First-principles data

Ti2CSb(11-20) surface in R-3m, #166 (9.6 Å slab) was studied in HISS (remark: doubtful: it includes the strain energy of another functional's geometry), where its surface energy equals 1.7 J/m2.
Within r²SCAN+rVV10 with HSE06 band edges, Gd3BiO3(100) covered by Pt3Si(10-1) (remark: this method failed a lab check: a barrier's change between two metals on one substrate; 4f levels left out) is found to have an electron barrier of 0.99 eV and a hole barrier of -0.37 eV.
Within vdW-DF3-opt2, rock-salt RbI in Fm-3m, #225 is found to have an elastic constant C33 of 33.1 GPa, an elastic constant C44 of 2.6 GPa and an elastic constant C66 of 2.6 GPa. As measured, RbI (Fm-3m) has a C44 of 2.78 GPa (NaCl structure, single crystal, 298 K, adiabatic, ultrasonic).
Within r²SCAN, Mg8Ni2In in C2/m, #12 is found to have a states at the Fermi level of 0.36 per eV per atom.
BaAg2SiSe3S in Cm was studied in r²SCAN+rVV10, where its electron effective mass equals 0.21 m_e.
Within r²SCAN, Ag2GaAlO4 in P-3m1, #164 is found to have a rms displacement along one axis (Ag, 0 K) of 3.7 pm and a rms displacement along one axis (Ag, 300 K) of 8.3 pm.
Within HSE06+SOC, electrons in Ba2Sc2O5 in Pbam is found to have a highest power factor over relaxation time (300 K) of 5.6 ×10¹⁰ W/(m K² s), a highest power factor over relaxation time (600 K) of 16 ×10¹⁰ W/(m K² s) and a highest power factor over relaxation time (900 K) of 25 ×10¹⁰ W/(m K² s).
Nb2RuCo3Si4 in P-4m2 (at 15 GPa) was studied in r²SCAN, where its volume equals 12 Å³/atom.
Y4ZnS3 in I4/mmm, #139 was studied in r²SCAN, where its states at the Fermi level equals 0.31 per eV per atom.
Within r²SCAN+rVV10, ordered Bi2Se0.5Te2.5 in R-3m, #166 (uniaxial strain ∥ [1-100]: +0.8%) is found to have a lowest optical phonon at the zone centre (negative if imaginary) of 15.16 cm⁻¹.
YGaAl in C2/m was studied in r²SCAN, where its field gradient Vzz (Y) equals -1.16 ×10²¹ V/m², its field gradient's asymmetry (Y) equals 0.27, its field gradient Vzz (Ga) equals 5.79 ×10²¹ V/m², its field gradient's asymmetry (Ga) equals 0.10, its quadrupole coupling size (Ga) equals 23.9 MHz and its highest NQR line (Ga) equals 12.0 MHz.
Within optB88-vdW, the (110) surface of Hg2SeTe in Pmn21 (12.0 Å film) (remark: doubtful: it includes the strain energy of another functional's geometry) is found to have a surface energy of 0.5 J/m2.
Within r²SCAN, Y4Ag3Al in P4/mmm, #123 is found to have an absorption of a small sphere in water (400 to 700 nm) of 24 μm²/μm³ and an absorption of a small sphere in water (700 to 1350 nm) of 7.5 μm²/μm³.
Within r²SCAN, RhSi29N40(100) surface in Pm, #6 (remark: may be polar) is found to have a surface energy of 2.4 J/m2.
Within r²SCAN, Sc2AuZn in Pmmn, #59 is found to have a colour CIELAB (L*) of 71, a colour CIELAB (a*) of 3, a colour CIELAB (b*) of 0.00 and a colour CIELAB (C*) of 3.
Within r²SCAN, α-B2O3 (P31 starting geometry) is found to have a formation energy of -2.6 eV/atom. Experiment gives B2O3 (P3121) a formation enthalpy of -1272.8 kJ/mol (hexagonal, 298 K).
ScGa3O6 in C2/m, #12 was studied in r²SCAN, where its volume equals 11 Å³/atom.
Within r²SCAN+rVV10 with HSE06 band edges, a Li-on-Cd substitution in Mg2CdTe3 in Cc, #9 (remark: further charges may be stable) is found to have a zero phonon line (electron capture at charge 0) of 2.15 eV, a relaxation energy (electron capture at charge 0) of 0.40 eV, a mean phonon energy (electron capture at charge 0) of 23 meV, a lower bound on the Huang Rhys factor (electron capture at charge 0) of 17.7, a classical barrier to nonradiative capture (electron capture at charge 0) of 1.92 eV and an emission peak if radiative (electron capture at charge 0) of 1.75 eV.
Within r²SCAN with HSE06 band edges, a native Hf interstitial in Hf2N2S in P-3m1, #164 (remark: further charges may be stable) is found to have a zero phonon line (electron capture at charge +3) of 1.16 eV, a relaxation energy (electron capture at charge +3) of 0.32 eV, a mean phonon energy (electron capture at charge +3) of 59 meV, a lower bound on the Huang Rhys factor (electron capture at charge +3) of 5.4, a classical barrier to nonradiative capture (electron capture at charge +3) of 0.55 eV and an emission peak if radiative (electron capture at charge +3) of 0.84 eV.
Within r²SCAN, LaSm2Co in Pnma, #62 is found to have a density of 7.38 g/cm³ and a states at Fermi level of 0.73 per eV per atom.
TiCo2Al5 in I4/mmm, #139 was studied in r²SCAN, where its density equals 4.62 g/cm³.
ScFe2Al4 in I4/mmm was studied in r²SCAN, where its interband ε2 (3 eV) equals 16 and its interband ε2 (5 eV) equals 13.
ordered Cd0.6Hg0.4Se in R3m, #160 was studied in r²SCAN, where its lowest optical phonon at the zone centre (negative if imaginary) equals 17.23 cm⁻¹.
KNbO2(SeO4)·H2O(100) surface in P21/c, #14 was studied in r²SCAN, where its surface ionization energy equals 6.2 eV.